Calculated properties

Task: estimate the RPA+ on HSE06's orbitals result for Mo migration by the interstitial mechanism in SiC (4H, charge +1, unpaired electrons: 1) (remark: In earlier runs, with structures that HSE06 relaxed itself, its barrier was 3.55 eV, so r2SCAN's may not suit this or the later methods; this method missed its lab check).
Answer: migration barrier (within the (0 0 1) plane) 3.85 eV

Task: estimate the HSE06 result for diffusion of interstitial nitrogen in anatase TiO2 (I4_1/amd, no. 141) (q=-1).
Answer: migration barrier (within the (0 0 1) plane) 2.24 eV

Q: What does r²SCAN on a learned potential's paths give for diffusion of interstitial zinc in wurtzite-derived Zn3MoN4 (ion charge: 2, path: the easiest)?
A: The migration barrier is 0.25 eV.

Task: estimate the RPA+ on HSE06's orbitals result for diffusion of interstitial titanium in rock-salt MgO (q=+4) (remark: In r2SCAN another form that isn't compact lies up to 0.3 eV below the one that the barrier counts from; this method missed its lab check).
Answer: migration barrier (in all three dimensions) 2.56 eV

Task: estimate the r2SCAN result for Mn migration by the interstitial mechanism in GaSb (zinc-blende, charge +2, unpaired electrons: 5).
Answer: migration barrier (in all three dimensions) 0.41 eV

Q: What does r²SCAN on a learned potential's paths give for diffusion of interstitial vanadium in A15 V3Ge (path: the easiest)?
A: The migration barrier is 0.07 eV.

Task: estimate the HSE06 result for diffusion of the F_O-V_O complex in monoclinic HfO2 (q=+3) (remark: The guest and the vacancy have formal charges of one sign, so they may repel, and be kept together only by the definition; this method missed its lab check).
Answer: migration barrier (within the (1 0 0) plane) 1.46 eV

Task: estimate the HSE06 on a learned potential's paths result for lanthanum vacancy diffusion in LaF3 (P-3c1, no. 165) (ion charge: 3, path: the easiest).
Answer: migration barrier 2.17 eV

Task: estimate the HSE06 result for diffusion of interstitial magnesium in fluorite-type CaF2 (Fm-3m, no. 225) (q=+2).
Answer: migration barrier (in all three dimensions) 2.00 eV

Q: What does r2SCAN give for As migration by the interstitial mechanism in Cu2O (Pn-3m) (cuprite, charge +1) (remark: The lowest form's or the saddle's largest moves, in the smaller cell and then in HSE06, add up to over 0.8 Å, so HSE06's value is less sure)?
A: The migration barrier (in all three dimensions) is 0.55 eV.

Task: estimate the CCSD(T) embedded in RPA+ result for diffusion of interstitial fluorine in zinc-blende GaP (q=-1) (remark: The region's orbitals weren't clearly set apart from the rest in both structures, so the two regions may not be alike; not checked against measurements).
Answer: migration barrier (in all three dimensions) 1.09 eV

Task: estimate the HSE06 result for diffusion of interstitial tungsten in wurtzite GaN (P6_3mc, no. 186) (q=+2, unpaired electrons: 2).
Answer: migration barrier (within the (0 0 1) plane) 1.16 eV